DFT results

## hexagonal Al1 C3 Hf2 Mn2 (P6_3/mmc)
r²SCAN results
total spin moment: 0.00 μB per formula unit

## monoclinic Au3 Pd7 (C2/m)
r²SCAN results
remark: the magnetic order is undecided
net magnetic moment: 1.23 μB per formula unit

## orthorhombic Cr1 Hf2 N4 Zr1 (Pmmm)
HSE06 results
remark: another spin order may be lower
magnetic moment per formula unit: 3.04 μB

## cubic Hg2 Pd1 Sc1 (Fm-3m)
r²SCAN results
total magnetic moment: 0.00 μB per formula unit

## hexagonal Cu3 Sb4 V2 (P6_3/mmc)
r²SCAN results
magnetic moment per formula unit: 0.00 μB

## tetragonal Co4 Fe1 (I4/m)
r²SCAN results
magnetic moment per formula unit: 10.52 μB

## L12 yttrium trialuminide
r²SCAN results
magnetic moment per formula unit: 0.00 μB

## hexagonal N2 W1 Zn1 (P6_3mc)
HSE06 results
total magnetic moment: 0.00 μB per formula unit

## tetragonal Co2 Fe1 Ni2 Pt3 (P4mm)
r²SCAN results
remark: another spin order may be lower
magnetic moment per formula unit: 9.82 μB

## monoclinic Li1 Mn5 O10 (Cm)
r2SCAN+U results
magnetic moment: 16.0 μB/formula unit

## monoclinic Pt1 V5 (C2/m)
r²SCAN results
net moment m per formula unit: 0.00 μ_B

## monoclinic Hf1 O6 Sc1 Ta1 (Cc)
GGA-PBE results
total magnetic moment: 0.00 μB/formula unit

## hexagonal Ni3 Sr1 (P6_3/mmc)
r²SCAN results
remark: the magnetic order is undecided
total magnetic moment: 0.00 μB/formula unit

## tetragonal Cl2 Cs3 F4 Fe1 (P4/mmm)
r2SCAN+U+rVV10 results
net moment per formula unit: 0.00 μB

## hexagonal Ba1 Ge3 O9 Sn1 (P-6c2)
r2SCAN+rVV10 results
net moment m per formula unit: 0.00 μ_B

## monoclinic Cd1 Cu1 Mg2 O8 Zn4 (Pm)
PBE+U+D3(BJ) results
remark: another spin order may be lower
magnetic moment: 1.00 μB/formula unit

## monoclinic Fe4 Mn3 Ni1 (C2/m)
GGA-PBEsol results
remark: another spin order may be lower
magnetic moment per formula unit: 12.75 μB

## La2Co (C2/m)
r²SCAN results
magnetic moment: 0.00 μB per formula unit

## V2O3F (Imma)
r2SCAN+U results
net moment: 3.0 μB/formula unit

## orthorhombic manganese arsenide (MnAs) (Pnma)
r²SCAN results
magnetic moment per formula unit: 2.19 μB

## orthorhombic F8 K2 Np1 Sr1 (Pmmm)
r²SCAN results
net moment per formula unit: 3.0 μB

## orthorhombic Cs2 Hf1 S4 Zn1 (Fddd)
r2SCAN+rVV10 results
magnetic moment per formula unit: 0.00 μB

## Mn2Fe3Co7 (Fmmm)
GGA-PBEsol results
remark: doubtful; another spin order may be lower
magnetic moment: 8.37 μB per formula unit

## tetragonal Co1 Ir1 Mn4 Si2 (P-4m2)
r²SCAN results
magnetic moment per formula unit: 4.93 μB